First-principles data

crystal; symmetry; case; theory; molecular-field Néel point (HSE06 fit to ordered spin states) [K]; Curie-Weiss temperature from HSE06 energy mapping [K]; spin-wave bandwidth (HSE06, total-energy mapping) [meV]; magnon speed from a fit to HSE06 energies of magnetic configurations [km/s]
Fe2O(PO4); I41md; transition: Néel; HSE06 fit to orders; 1068; 697; 283; 10.1